Simulation summary

Crystal  Theory  E_v(film) - E_v(substrate) [eV]  E_c(film) - E_c(substrate) [eV]
film of hexagonal BN(0001) on BaSnO₃(110), fit 2  r²SCAN+rVV10 with HSE06 band edges  1.98  4.91